Simulation summary

Formula  Symmetry  Case  Theory  Remark  Result
Fr2AgBiCl6  Fm-3m  -  GGA-PBEsol  -  hole effective mass (harmonic mean over directions) 0.401 mₑ; G_H 10.31 GPa; isotropic Young's modulus in the Voigt–Reuss–Hill (VRH) scheme 27.76 GPa; elastic constant C11 47.06 GPa; elastic constant C12 21.44 GPa; elastic constant C44 8.92 GPa
trigonal SrMnF6  P312, #149  -  WC  doubtful  hole effective mass (harmonic mean over directions) 6.296 mₑ
orthorhombic YInS3  Cmc21, #36  -  r2SCAN+D3(BJ)-ATM+SOC  -  hole effective mass (harmonic mean over directions) 0.660 mₑ
trigonal ScZrTaO6  P-31c, #163  keeping the ScTiTaO6 lattice  r²SCAN  -  hole effective mass (harmonic mean over directions) 1.155 mₑ; G_H 98.51 GPa; isotropic Young's modulus in the Voigt–Reuss–Hill (VRH) scheme 259.9 GPa; elastic constant C11 429.7 GPa; elastic constant C12 243.2 GPa
Cu2O3  Fdd2  -  HSE  doubtful  hole effective mass (harmonic mean over directions) 6.945 mₑ
Na2SrPbBr6  R3  -  r²SCAN  doubtful  hole effective mass (harmonic mean over directions) 2.414 mₑ
rhombohedral Zn3HgS2Se2  R3m, #160  -  GGA-PBEsol  -  hole effective mass (harmonic mean over directions) 0.245 mₑ
tetragonal Sr4PbO5  I4, #79  -  GGA-PBEsol  doubtful  hole effective mass (harmonic mean over directions) 0.756 mₑ
Sr2TiO4  Pbam  -  r²SCAN  -  hole effective mass (harmonic mean over directions) 1.236 mₑ
In2OTe2  I41md  -  r²SCAN  doubtful  hole effective mass (harmonic mean over directions) 0.256 mₑ
orthorhombic KAlSeTe  P2221, #17  -  DFT-LDA  -  hole effective mass (harmonic mean over directions) 0.544 mₑ
cubic CsKGeCl6  F-43m, #216  -  r2SCAN+D3(BJ)-ATM  doubtful  hole effective mass (harmonic mean over directions) 1.635 mₑ
AgNCO  R3m  on the lattice of NaNCO  vdW-DF-cx  -  hole effective mass (harmonic mean over directions) 1.144 mₑ
rhombohedral Ba2LaTaO6  R-3, #148  (11-20) biaxial strain, ε = -1.5%  r²SCAN  doubtful: the cells may differ in a second way, such as a distortion that only some of them made, so their differences needn't come from the stated change  hole effective mass (harmonic mean over directions) 1.523 mₑ; strain energy 4.102 meV per atom; mean in-plane stress (negative in compression) -2.874 GPa
BNH5Br  Cmc21  -  DFT-LDA  doubtful  hole effective mass (harmonic mean over directions) 1.468 mₑ
Pb3Sc4O9  R3  -  HLE16  -  hole effective mass (harmonic mean over directions) 2.741 mₑ
BiMoN3  Ama2  +2% uniaxial strain along [100]  r²SCAN  -  hole effective mass (harmonic mean over directions) 0.477 mₑ; strain energy 3.679 meV per atom; uniaxial stress (+ tensile, − compressive) 3.813 GPa
triclinic CuAgAl2S2Se2  P1, #1  -  r²SCAN  -  hole effective mass (harmonic mean over directions) 0.701 mₑ
rhombohedral KNaBeGeI6  R3, #146  -  GGA-PBEsol  -  hole effective mass (harmonic mean over directions) 1.742 mₑ
BaMgS2O8  R-3  -  DFT-LDA  -  hole effective mass (harmonic mean over directions) 2.625 mₑ
monoclinic Na2LaSbSe4  P2/m, #10  -  r2SCAN-L  -  hole effective mass (harmonic mean over directions) 0.475 mₑ
Sr3Al2O6  I4/mmm  -  mBJ  -  hole effective mass (harmonic mean over directions) 1.232 mₑ
C6H13ClN2  Cmc21  -  TASK  doubtful  hole effective mass (harmonic mean over directions) 7.879 mₑ
tetragonal Al2CO  I-42d, #122  -  mTASK  -  hole effective mass (harmonic mean over directions) 1.268 mₑ